Computed values

With SOGGA, we obtain for tetragonal ordered ZrAgSi1.25Ge0.75 (space group I-42m) (remark: doubtful: it includes the strain energy of another functional's geometry) a ΔE_mix vs. P4/nmm ZrAgGe2 and P4/nmm ZrAgSi2 of 9.575 meV/atom.